W2Se3Te (space group P3m1), (0001) in-plane biaxial strain of -3%
functional: rVV10
energy relative to the unstrained cell: 25.55 meV/atom
mean in-plane stress, positive in tension: -6.348 GPa

Cs2CoS2F (space group P-3m1), +2.25% uniaxial strain along [0001]
functional: SOGGA11
energy relative to the unstrained cell: 1.760 meV/atom
uniaxial stress, positive in tension: 1.224 GPa